Computed values

At the PBEsol level, monoclinic ordered PdPtSi$_{1.5}$Ge$_{0.5}$ (space group No. 6) shows a cell volume (8 atoms) of 120.3 Å³.

At the PET-OMat-S (machine-learned potential) level, rhombohedral Ca$_2$NCl (calcium nitride chloride) (space group No. 166) shows a unit-cell volume (hexagonal axes) of 232.4 Å³ and a number of formula units Z of 3.

At the r²SCAN level, chalcopyrite zinc silicon nitride shows a unit-cell volume (Z = 4) of 163.8 Å³.

According to MS2, ZrWMo4N6 (space group P3m1) has a unit cell volume of 123.4 Å³ and a number of formula units Z of 1.

According to PBEsol, Ir2PdNiGe4 (space group Pm) has a unit cell volume of 120.0 Å³, a number of formula units Z of 1 and a volume per atom of 15.00 Å³.

According to MACE-MPA-0 (machine-learned potential), orthorhombic Co1 Cu1 Si2 (space group No. 31) has a unit cell volume of 99.64 Å³, a number of atoms in the cell of 8 and a volume per atom of 12.46 Å³.

According to PBEsol, Mg3HgO4 (space group Cmmm) has a cell volume V (16 atoms) of 172.1 Å³ and a volume per atom of 10.76 Å³.

At the r²SCAN+rVV10 level, Ba3Nb4O12 (space group Im-3m) shows a conventional cell volume of 528.2 Å³ and a number of formula units Z of 2.

According to PET-OMat-S (machine-learned potential), triclinic Ag2 Bi1 Ni6 Sb1 Sn4 (space group No. 1) has a unit cell volume (Z = 1) of 252.8 Å³ and a volume per atom of 18.05 Å³.

At the r²SCAN level, tetragonal Ca4 Ga1 Sb1 (space group No. 123) shows a unit cell volume of 201.9 Å³ and a number of formula units Z of 1.

At the PBEsol level, CoNiSn4 (space group R-3m) shows a volume of the unit cell (hexagonal axes) of 348.4 Å³, a number of formula units Z of 3 and a volume per atom of 19.36 Å³.

According to r²SCAN+rVV10, triclinic Cd3 Cr1 Hg8 Te12 (space group No. 1) has a volume of the conventional unit cell of 821.3 Å³ and a number of formula units Z of 1.

According to PBE, rhombohedral ordered Mg$_{0.75}$Zn$_{0.25}$Se (space group No. 166) has a volume of the unit cell (hexagonal axes) of 501.6 Å³, a number of atoms in the cell of 24 and a volume per atom of 20.90 Å³.

According to r²SCANh, hexagonal Er1 In1 O3 (space group No. 185) has a unit cell volume of 407.7 Å³, a number of atoms in the cell of 30 and a volume per atom of 13.59 Å³.

At the LDA level, cubic Hg1 Na2 Te1 (space group No. 225) shows a conventional cell volume (16 atoms) of 397.6 Å³.

At the r²SCAN level, HfCrIr6 (space group P4/mmm) (remark: doubtful) shows a unit cell volume of 116.8 Å³ and a number of formula units Z of 1.

At the PBEsol level, Cu6PNbS8 (space group P-4m2) shows a unit cell volume (Z = 1) of 334.0 Å³.

According to r²SCAN, hexagonal In1 N3 Ti4 (space group No. 194) has a volume of the unit cell of 189.0 Å³ and a number of formula units Z of 2.

According to r²SCAN+D3(BJ), Mo5Se9Te (space group Cm) has a unit-cell volume (30 atoms) of 630.7 Å³.

At the HSE06 level, trigonal Al5 Cu1 (space group No. 164) shows a unit cell volume (Z = 1) of 92.72 Å³ and a volume per atom of 15.45 Å³.

According to r²SCAN, RbCdIrBr4Cl2 (space group C2) has a unit-cell volume of 593.1 Å³, a number of atoms in the cell of 18 and a volume per atom of 32.95 Å³.

According to PET-OMAD-S (machine-learned potential), Zr2In3Al3 (space group P-4m2) has a cell volume V of 154.4 Å³, a number of formula units Z of 1 and a volume per atom of 19.30 Å³.

According to r²SCAN, rhombohedral Al3 Ca2 Cu1 (space group No. 166) has a cell volume (hexagonal axes) of 359.2 Å³ and a number of formula units Z of 3.

At the PET-MAD-S 1.6 (machine-learned potential) level, trigonal Mg1 Pb1 S1 Se1 (space group No. 156) shows a unit cell volume (4 atoms) of 122.4 Å³.